Computed values

C10H12N6O4S2 in P-1
functional: r2SCAN+rVV10
nearest-neighbour H–N distance: 1.01 Å
nearest-neighbour C–H distance: 1.08 Å
nearest-neighbour C–O distance: 1.23 Å
nearest-neighbour C–N distance: 1.30 Å
smallest carbon–carbon separation d_min: 1.39 Å
nearest-neighbour O–S distance: 1.43 Å

orthorhombic Sm2USe5 in #62
functional: r2SCAN+rVV10
remark: 4f levels left out
E_hull: 0.0 meV per atom
crystallographic density Dx: 7.75 g/cc
total moment (4f moments not included): 0.00 μB per formula unit
E_form (SOC): -1.950 eV atom⁻¹

cubic CdF2(110) deposited on double perovskite Ca3WO6(001)
functional: r2SCAN+rVV10
work of separation: 1.52 J m⁻²
shortest film–substrate distance: 2.07 Å
interfacial dipole: 0.478 eV

monoclinic SrBi2O4(100) deposited on rhombohedral RbSmO2(10-14)
functional: r2SCAN+rVV10
work of separation: 0.46 J m⁻²
shortest film–substrate distance: 2.64 Å
interfacial dipole: 0.47 eV

cubic BaSrAgBi in #216, +4.5% (111) biaxial strain, out-of-plane dimension fixed
functional: PET-OMAD-S (machine-learned potential)
softest optical mode frequency at q = 0 (negative if unstable): 33.86 cm-1

tetragonal La2Au3Ga4Sn in #115, neutral Ga-site vacancy (V_{Ga}), 2g site at (0, 0.5, 0.85), under Ga-rich conditions
functional: r2SCAN meta-GGA
unrelaxed E_form: 1.30 eV

orthorhombic TlFeBr4 in #52
functional: r2SCAN+U+rVV10 shifted to the HSE06 gap
n(0): 2.07
optical dielectric constant: 4.29
real part of the complex refractive index at 589 nm: 2.24
birefringence Δn at long wavelengths: 0.059
birefringence Δn at 589 nm: 0.099
lowest photon energy with direct absorption coefficient α_dir ≥ 1 μm⁻¹: 2.73 eV

tetragonal La2TiPt3Ga4 in #115
functional: r2SCAN meta-GGA
ωp: 3.89 eV
RMS Fermi velocity: 4.29 ×10⁵ m/s
product of resistivity and mean free path: 15.0 ×10⁻¹⁶ Ω m²
ħω_p,min: 2.96 eV
max. plasma freq.: 4.27 eV
product of resistivity and electron mean free path along the most favourable axis: 13.1 ×10⁻¹⁶ Ω m²